Calculations on Fe₄Ni₅Rh₂ (P1̄) with r2SCAN yield an energy above hull (E_hull) of 94 meV per atom, an atomization energy per atom of 4.88 eV/atom, a density of states at the Fermi level of 0.71 per eV per atom, a bare linear specific-heat coefficient γ_b of 18.4 mJ/(mol K²) and a mass per unit volume of 9.24 g/cm^3.

With r2SCAN, quasi-harmonic to first order, at constant pressure, with the electrons' part, if any, we obtain for YMgGa (P6̄2m) a constant-pressure heat capacity C_p at 300 K computed with the r2SCAN functional of 72.3 J/(mol K).

With r2SCAN, we obtain for Al2AsSb (Pmm2) a lowest optical phonon frequency at Γ (imaginary shown as negative) of 55.73 cm^-1, an orientation-averaged linear thermal expansion coefficient α_L(300 K) of 4.321 ×10⁻⁶ K⁻¹, a Grüneisen γ(300 K) of 0.583, a C_p(300 K) of 89.68 J/(mol K) and an entropy at 298.15 K of 119.24 J/(mol K).

Calculations on Zn3Al2Se6 (R3) with r2SCAN yield a 50 K vibrational entropy of 48 J/(mol K), a 100 K vibrational entropy of 135 J/(mol K), a 200 K vibrational entropy of 276 J/(mol K), a 298 K vibrational entropy of 374 J/(mol K), a 600 K vibrational entropy of 558 J/(mol K) and a 1000 K vibrational entropy of 696 J/(mol K).

Calculations on B2 VRu (Pm3̄m) with r2SCAN yield a 50 K vibrational entropy of 5.6 J/(mol K), a 100 K vibrational entropy of 21.0 J/(mol K), a 200 K vibrational entropy of 47.4 J/(mol K), a 298 K vibrational entropy of 65.4 J/(mol K), a 600 K vibrational entropy of 99.2 J/(mol K) and a 1000 K vibrational entropy of 124.4 J/(mol K).

With r2SCAN, we obtain for AgCuRhO₄ (Imma) an energy above hull (E_hull) of 77 meV per atom, an atomization energy per atom of 3.99 eV/atom, a density of states at the Fermi level of 0.44 per eV per atom, a bare linear specific-heat coefficient γ_b of 7.28 mJ/(mol K²) and a mass per unit volume of 6.76 g/cm^3.

Calculations on ScPd₂Si₂ (Cmc2₁) with r2SCAN yield an energy above hull (E_hull) of 23 meV per atom, an atomization energy per atom of 5.14 eV/atom, a density of states at the Fermi level of 0.46 per eV per atom, a bare linear specific-heat coefficient γ_b of 5.40 mJ/(mol K²) and a mass per unit volume of 6.52 g/cm^3.

With r2SCAN, we obtain for Zr₃TaC₂N₂ (R3̄m) an energy above hull (E_hull) of 0.0 meV per atom, an atomization energy per atom of 7.66 eV/atom, a density of states at the Fermi level of 0.29 per eV per atom, a bare linear specific-heat coefficient γ_b of 5.44 mJ/(mol K²), a mass per unit volume of 8.74 g/cm^3 and a formation enthalpy with spin-orbit coupling of -1.429 eV/atom.

Calculations on K₄ZnP₂ (R3̄m) with r2SCAN+rVV10 yield a 50 K vibrational entropy of 44.1 J/(mol K), a 100 K vibrational entropy of 116.9 J/(mol K), a 200 K vibrational entropy of 217.7 J/(mol K), a 298 K vibrational entropy of 282.8 J/(mol K), a 600 K vibrational entropy of 401.8 J/(mol K) and a 1000 K vibrational entropy of 490.0 J/(mol K).

With LDA, we obtain for magnesium boron nitride (Mg₃BN₃) (P4/mmm) (at 5 GPa) an entropy at 298.15 K of 98.28 J/(mol K).

Calculations on YAg₃Zn₈ (P3m1) with r2SCAN yield an energy above hull (E_hull) of 82 meV per atom, an atomization energy per atom of 2.18 eV/atom, a density of states at the Fermi level of 0.38 per eV per atom, a bare linear specific-heat coefficient γ_b of 10.7 mJ/(mol K²) and a mass per unit volume of 8.05 g/cm^3.

With r2SCAN+rVV10, we obtain for PtRh3Se8 (C2/m) an energy above hull (E_hull) of 47 meV per atom, an atomization energy per atom of 4.22 eV/atom, a density of states at the Fermi level of 0.45 per eV per atom, a bare linear specific-heat coefficient γ_b of 12.7 mJ/(mol K²), a mass per unit volume of 8.00 g/cm^3 and a formation enthalpy with spin-orbit coupling of -0.457 eV/atom.

With r2SCAN, we obtain for Mn2Pd3 (I4/mmm) an energy above hull (E_hull) of 18 meV per atom, an atomization energy per atom of 4.23 eV/atom, a density of states at the Fermi level of 0.28 per eV per atom, a bare linear specific-heat coefficient γ_b of 3.25 mJ/(mol K²) and a mass per unit volume of 9.65 g/cm^3.

Calculations on MnCu₄Sn (F4̄3m) with r2SCAN yield an energy above hull (E_hull) of 5 meV per atom, an atomization energy per atom of 3.72 eV/atom, a density of states at the Fermi level of 0.15 per eV per atom, a bare linear specific-heat coefficient γ_b of 2.10 mJ/(mol K²), a mass per unit volume of 8.56 g/cm^3 and a formation enthalpy with spin-orbit coupling of -0.037 eV/atom.

Calculations on Au₂Te₃Se (P1̄) with r2SCAN+rVV10 yield an energy above hull (E_hull) of 53 meV per atom, an atomization energy per atom of 3.01 eV/atom, a density of states at the Fermi level of 0.44 per eV per atom, a bare linear specific-heat coefficient γ_b of 6.24 mJ/(mol K²), a mass per unit volume of 9.34 g/cm^3 and a formation enthalpy with spin-orbit coupling of -0.038 eV/atom.

Calculations on La4Mg3Ag (P4/mmm) with r2SCAN yield an energy above hull (E_hull) of 10 meV per atom, an atomization energy per atom of 3.12 eV/atom, a density of states at the Fermi level of 0.83 per eV per atom, a bare linear specific-heat coefficient γ_b of 15.68 mJ/(mol K²) and a mass per unit volume of 5.02 g/cm^3.

With r2SCAN, we obtain for Ba2LuO4 (I4/mmm) an energy above hull (E_hull) of 48 meV per atom, an atomization energy per atom of 5.81 eV/atom, a density of states at the Fermi level of 0.61 per eV per atom, a bare linear specific-heat coefficient γ_b of 10.01 mJ/(mol K²) and a mass per unit volume of 6.96 g/cm^3.

Calculations on iodine pentachloride (ICl₅) (Pm) with r2SCAN+rVV10 yield an energy above hull (E_hull) of 102 meV per atom, an atomization energy per atom of 1.54 eV/atom, a density of states at the Fermi level of 0.29 per eV per atom, a bare linear specific-heat coefficient γ_b of 4.08 mJ/(mol K²), a mass per unit volume of 2.67 g/cm^3 and a formation enthalpy with spin-orbit coupling of -0.206 eV/atom.

Calculations on MgZrSn (P4/nmm) with r2SCAN yield an energy above hull (E_hull) of 77 meV per atom, an atomization energy per atom of 3.92 eV/atom, a density of states at the Fermi level of 0.42 per eV per atom, a bare linear specific-heat coefficient γ_b of 2.94 mJ/(mol K²), a mass per unit volume of 5.84 g/cm^3 and a formation enthalpy with spin-orbit coupling of -0.367 eV/atom.

Calculations on Pr₂Cu₂O₅ (Pbam) with r2SCAN yield a 50 K vibrational entropy of 15.3 J/(mol K), a 100 K vibrational entropy of 56.7 J/(mol K), a 200 K vibrational entropy of 143.1 J/(mol K), a 298 K vibrational entropy of 212.4 J/(mol K), a 600 K vibrational entropy of 353.7 J/(mol K) and a 1000 K vibrational entropy of 465.3 J/(mol K).

With r2SCAN, we obtain for RhSi₂O(PO₄)₃ (P321) a 50 K vibrational entropy of 19 J/(mol K), a 100 K vibrational entropy of 65 J/(mol K), a 200 K vibrational entropy of 173 J/(mol K), a 298 K vibrational entropy of 272 J/(mol K), a 600 K vibrational entropy of 511 J/(mol K) and a 1000 K vibrational entropy of 728 J/(mol K).

With PBEsol+DMFT, we obtain for NbSi₂C₃ (I4̄m2) a γ of 7.932 mJ/(mol K²).

Calculations on Sc₂AlN₃ (Immm) with PBEsol yield a lowest optical phonon frequency at Γ (imaginary shown as negative) of 125.1 cm^-1, an orientation-averaged linear thermal expansion coefficient α_L(300 K) of 9.797 ×10⁻⁶ K⁻¹, a Grüneisen γ(300 K) of 2.191, a C_p(300 K) of 113.04 J/(mol K) and an entropy at 298.15 K of 90.24 J/(mol K).

With r2SCAN, we obtain for Sc2ZrPd3 (P4/mmm) an energy above hull (E_hull) of 36 meV per atom, an atomization energy per atom of 5.14 eV/atom, a density of states at the Fermi level of 0.68 per eV per atom, a bare linear specific-heat coefficient γ_b of 9.66 mJ/(mol K²) and a mass per unit volume of 7.67 g/cm^3.